foordite (tin niobate) (on the r2SCAN structure) was studied in r2SCAN with independent particles and HSE06's gap, where absorption reaches 1 per μm (remark: by direct transitions alone, 0.13 eV above the indirect gap), where its calculated optical gap equals 2.64 eV. As measured, SnNb2O6 (C2/c) has an optical gap of 2.3 eV (powder, diffuse reflectance).